Crystal  Space group  Method  Product of resistivity and electron mean free path along the least favourable axis [×10⁻¹⁶ Ω m²]
tetragonal V4C  I41/amd  DFT (r2SCAN)  35.3
La6SiP2Te3  C2/m  r2SCAN+rVV10  36.5
ZrNbTe3  C2/m  r2SCAN+rVV10  179
orthorhombic CaSn5  Cmmm  DFT (r2SCAN)  17.5
CuCoIrS4  Imma  DFT (r2SCAN)  45.8
orthorhombic Ca2Ga3Ge  Pmm2  DFT (r2SCAN)  31.3
tetragonal Ca2Lu2Sn2O  I4/mmm  DFT (r2SCAN)  292
tetragonal BaCoRuAs2  I-4m2  DFT (r2SCAN)  41.0